DFT results

According to PET-OMat-S+D3(BJ) (machine-learned potential), monoclinic KMgAuSe2 (#13) has a unit cell volume (10 atoms) of 264.1 Å³.
At the PBE level, tetragonal CdIBr (#129) shows a cell volume V (6 atoms) of 198.7 Å³ and a volume per atom of 33.12 Å³.
At the r²SCAN level, InBr3 (P-3) shows a volume of the unit cell (56 atoms) of 1705 Å³.
At the PBEsol level, zinc-blende SiGe (#216) shows a cell volume (8 atoms) of 170.0 Å³ and a volume per atom of 21.25 Å³.
At the MACE-MPA-0 (machine-learned potential) level, tetragonal CuAl3As2Se2 (#115) shows a unit cell volume of 182.5 Å³ and a number of formula units Z of 1.
According to r²SCAN, ScTiPt2 (C2) has a cell volume of 412.8 Å³ and a number of formula units Z of 6.
According to BLYP, cubic GeTe has a volume of the conventional unit cell of 238.6 Å³ and a number of atoms in the cell of 8.
At the optB88-vdW level, Tl6SeI4 (P4/mnc) shows a cell volume V of 839.3 Å³ and a number of formula units Z of 2.
According to PET-OMat-S (machine-learned potential), orthorhombic In2SeS (#31) (remark: doubtful: it relaxed to a cell whose proportions differ from the given one's by over 8%) has a cell volume V (8 atoms) of 223.0 Å³.
According to PET-MAD-S 1.6 (machine-learned potential), tetragonal Ge2SiN4 (#122) has a volume of the conventional unit cell (28 atoms) of 297.5 Å³.
At the PBEsol level, rhombohedral MgHg4S2Se3 (#160) shows a unit cell volume (hexagonal axes) of 809.2 Å³ and a number of formula units Z of 3.
At the PBEsol level, zinc-blende HgSe shows a unit cell volume (Z = 4) of 232.2 Å³.
According to r²SCAN, monoclinic Ba4PtP (#10) has a unit cell volume (Z = 1) of 292.5 Å³.
According to PBE, GaAl2P3 (I-4m2) has a cell volume (12 atoms) of 250.4 Å³ and a volume per atom of 20.87 Å³.
According to PET-OMAD-S (machine-learned potential), monoclinic HfTiSiGe (#6) has a volume of the conventional unit cell (8 atoms) of 131.2 Å³.
At the r²SCAN level, Rb2HgCl4 (I4/mmm) shows a volume of the conventional unit cell of 459.2 Å³ and a number of formula units Z of 2.